We ran DFT-r2SCAN on Pd2AgSe (Cmcm) and found that its unscreened Drude plasma energy is 4.72 eV, its lowest principal unscreened plasma frequency is 4.29 eV, its quasi-static Q$_{LSPR}$ (−ε$_{1}$/ε$_{2}$) at 633 nm is 0.22, its total solar absorptance of an opaque surface is 37 %, its luminous transmittance of a 10 nm thick film is 30 % and its bandwidth of hyperbolic dispersion is 0.00 eV.

We ran r2SCAN and HSE06 on Ba2CuSi2O7 (P-421m) (remark: signs depend on the cell's orientation) and found that its e$_{14}$ is 0.20 C/m2 and its e$_{36}$ is -0.04 C/m2.

When Pd$_{5}$Au$_{2}$In (I4/mmm, no. 139) is calculated with DFT-r2SCAN, the shear elastic modulus is 45.1 GPa, the E-modulus is 124 GPa, the Poisson's ratio (μ) is 0.38, the mass per unit volume is 13.5 g/cm3, the incompressibility K is 166 GPa and the universal anisotropy is 1.2.

When the (120) surface of Zr$_{3}$Si (P4$_{2}$/n, no. 86) is calculated with DFT-PBEsol, the γ$_{surf}$ is 1.96 J/m2.